First-principles data

defect chalcopyrite HgGa2S4; DD-r2SCANH with spin-orbit coupling; excess of the least direct gap over the band gap by DD-r2SCANH 0.00 eV
ordered Sr0.5Ca0.5O2 (space group C2); DD-r2SCANH with spin-orbit coupling; excess of the least direct gap over the band gap by DD-r2SCANH 0.54 eV
CsAlS2 (space group C2/c); DD-r2SCANH with spin-orbit coupling; excess of the least direct gap over the band gap by DD-r2SCANH 0.01 eV
ordered Ga0.2Al0.8Sb (space group Imm2); DD-r2SCANH with spin-orbit coupling; excess of the least direct gap over the band gap by DD-r2SCANH 0.29 eV